Formula & Symmetry & Case & Functional & Remark & Result \\
\hline
EuSnSbO6 & P312 & at 300 K & r2SCAN & - & lattice thermal conductivity 9.0 W/(m K); isotopically pure lattice thermal conductivity 9.1 W/(m K); lattice thermal conductivity in 100 nm grains 6.1 W/(m K); lattice thermal diffusivity 3.9 mm²/s; isochoric heat capacity 2.33 MJ/(m³ K); heat capacity weighted anharmonic linewidth percent of frequency 1.0 \\
Ca2Ge3O8 & C2/m & Co on Ge's site, site 2a at 0 0 0 & HSE06 & - & transition level above valence band (+1/0) 0.09 eV; transition level below conduction band (+1/0) 4.97 eV; transition level above valence band (0/-1) 2.05 eV; transition level below conduction band (0/-1) 3.01 eV; transition level above valence band (-1/-2) 4.23 eV; transition level below conduction band (-1/-2) 0.83 eV \\
intermetallic BaPtAgBi$_{2}$ & P4/nmm & - & r2SCAN+rVV10 & - & mean Bader charge (Ba) 1.31 e; mean Bader charge (Pt) -1.07 e; mean Bader charge (Ag) -0.23 e; mean Bader charge (Bi) 0.00 e \\
MgBe$_{2}$Te$_{3}$ (magnesium beryllium telluride) & Cc & - & r2SCAN+rVV10 & - & shear modulus 27.2 GPa; Young's modulus 69.4 GPa; Poisson ratio 0.28; density 4.57 g/cm³; hydrostatic bulk modulus 51.6 GPa; universal anisotropy index 0.50 \\
C$_{11}$H$_{14}$ClNO$_{2}$ & P2$_{1}$ & - & r2SCAN+rVV10 & - & electron density of states mass 7.6 m_e; effective density of conduction states at 300 K 5.2e+20 per cm³; distance to the next conduction band 0.00 eV; hole mass 5.2 m_e; hole density of states mass 9.8 m_e; effective density of valence states at 300 K 7.7e+20 per cm³ \\
CuPtRhS$_{4}$ (copper platinum rhodium sulfide) & Imma & conduction-band electrons & HSE06+SOC & - & highest power factor over relaxation time (300 K) 14 ×10¹⁰ W/(m K² s); highest power factor over relaxation time (600 K) 39 ×10¹⁰ W/(m K² s); highest power factor over relaxation time (900 K) 67 ×10¹⁰ W/(m K² s) \\
Bi3AsS6 & Cmc21 & electrons & HSE06+SOC & - & Seebeck coefficient at 900 K (doping 1e+18 per cm³) -689 μV/K; Seebeck coefficient at 900 K (doping 1e+19 per cm³) -514 μV/K; Seebeck coefficient at 900 K (doping 1e+20 per cm³) -315 μV/K; Seebeck coefficient at 900 K (doping 1e+21 per cm³) -117 μV/K \\
intermetallic CeNi$_{5}$ & P6/mmm & - & r2SCAN & - & elastic constant (C11) 245 GPa; elastic constant (C12) 124 GPa; elastic constant (C13) 103 GPa; elastic constant (C33) 313 GPa; elastic constant (C44) 72.5 GPa \\
Mo3S4 & R-3 & dilute Co solute & r2SCAN & it replaces Mo & heat of solution at saturation 0.72 eV; change of volume 1.7 Å³ per solute atom \\
Sr$_{2}$Pt$_{4}$SnSi$_{3}$ (strontium platinum tin silicide) & P$\bar{4}$m2 & - & r2SCAN & - & unscreened plasma energy of free electrons 4.71 eV; least unscreened plasma energy over polarisations 2.86 eV; lowest plasmon 15.39 eV; plasmonic quality −ε1/ε2 at 633 nm 0.66; sunlight absorbed by an opaque piece 35 %; daylight through a 10 nm film 34 % \\
intermetallic LaCu$_{2}$Ga$_{3}$ & P6/mmm & under biaxial strain of +1.6% in the (10$\bar{1}$0) plane & PBEsol & - & lowest optical phonon at the zone centre (negative if imaginary) 75.72 cm⁻¹ \\
SiGeC2 & P-4m2 & - & PET-OMat-S (machine-learned potential) & - & volume 11.3 Å³/atom \\
CdSnPAs & I212121 & -2% biaxial strain in the (100) plane & N12 & - & energy relative to the unstrained cell 5.812 meV/atom; mean in-plane stress, positive in tension -1.704 GPa \\
K$_{2}$MnFeCl$_{6}$ (potassium manganese iron chloride) & I4/m & - & r2SCAN+U & - & effective density of valence states at 300 K 3.8e+20 per cm³; distance to the next valence band of its spin 0.55 eV; distance to the valence top of the other spin 0.94 eV \\
YCoSi (yttrium cobalt silicide) & P4/nmm & - & r2SCAN & - & shear modulus 61.3 GPa; Young's modulus 152 GPa; Poisson ratio 0.24; density 5.55 g/cm³; hydrostatic bulk modulus 95.8 GPa; universal anisotropy index 0.82 \\
intermetallic MgPt$_{4}$ & Imma & - & r2SCAN & - & field gradient Vzz (Mg) 0.72 ×10²¹ V/m²; field gradient's asymmetry (Mg) 0.56; quadrupole coupling size (Mg) 3.44 MHz; highest NQR line (Mg) 0.980 MHz \\